cubic intermetallic VFe2Be (#225)
functional: LDA
volume of the conventional unit cell: 155.8 Å³
number of formula units Z: 4
volume per atom: 9.736 Å³

orthorhombic Mg3MoN4 (magnesium molybdenum nitride) (#31)
functional: PET-OMAD-S (machine-learned potential)
unit cell volume: 204.4 Å³
number of atoms in the cell: 16

trigonal Ag2TiF6 (silver titanium fluoride) (#162)
functional: HSE06
unit-cell volume (9 atoms): 135.5 Å³

BaMgAl3 (F222)
functional: MACE-MPA-0 (machine-learned potential)
cell volume V (Z = 4): 505.6 Å³

trigonal intermetallic Mg2Pd2Sn (#164)
functional: r2SCAN
volume of the conventional unit cell (Z = 1): 96.20 Å³

trigonal Fe2Ni3Ge (iron nickel germanide) (#164)
functional: PBEsol
volume of the conventional unit cell: 134.6 Å³
number of atoms in the cell: 12
volume per atom: 11.22 Å³

orthorhombic intermetallic Sc2MnNi2 (#71)
functional: BEEF-vdW
remark: not the ground state
unit-cell volume (10 atoms): 162.9 Å³
volume per atom: 16.29 Å³

monoclinic SrNpF6 (strontium neptunium fluoride) (#11)
functional: r2SCAN
unit cell volume (16 atoms): 219.2 Å³

AuInO2 (R-3m)
functional: r2SCAN
unit cell volume (hexagonal axes): 177.0 Å³
number of atoms in the cell: 12

tetragonal LuNbO8Si2 (#119)
functional: PBEsol
cell volume (Z = 2): 259.6 Å³

tetragonal WAs (tungsten arsenide) (#109)
functional: PBE
unit cell volume: 134.1 Å³
number of formula units Z: 4

open-framework Si (Si24) (#63)
functional: GFN1-xTB (tight binding)
volume of the conventional unit cell (24 atoms): 569.5 Å³

monoclinic AgCuN2O2Pb2 (#6)
functional: r2SCAN
unit cell volume (8 atoms): 143.5 Å³
volume per atom: 17.94 Å³

cubic intermetallic ThCu2In (#225)
functional: r2SCAN
conventional cell volume (Z = 4): 314.1 Å³
volume per atom: 19.63 Å³

SiC (P-6m2)
functional: LDA
cell volume V: 52.29 Å³
number of atoms in the cell: 4

PbZr2N2 (P4/nmm)
functional: r2SCAN
unit cell volume: 160.9 Å³
number of formula units Z: 2
volume per atom: 16.09 Å³

orthorhombic intermetallic Ba3Mg4Sn4 (#71)
functional: r2SCAN
unit cell volume (Z = 2): 675.6 Å³

orthorhombic O4SiZr (#31)
functional: PBEsol
unit cell volume (12 atoms): 131.2 Å³

hexagonal La2O3
functional: r2SCAN
unit cell volume: 82.15 Å³
number of formula units Z: 1

monoclinic FeGeO3 (#10)
functional: r2SCAN+U
conventional cell volume: 141.1 Å³
number of formula units Z: 2
volume per atom: 14.11 Å³

AlO3Sc perovskite (#62)
functional: PBE
volume of the unit cell (Z = 4): 190.8 Å³

triclinic GeMg2O10Si3 (#2)
functional: PBEsol
unit-cell volume: 161.1 Å³
number of atoms in the cell: 16
volume per atom: 10.07 Å³

orthorhombic GeSiSn2 (#25)
functional: AM05
volume of the unit cell: 111.8 Å³
number of formula units Z: 1

Ga4PAsSb2 (Pmm2)
functional: SevenNet-0+D3(BJ) (machine-learned potential)
volume of the conventional unit cell: 197.5 Å³
number of atoms in the cell: 8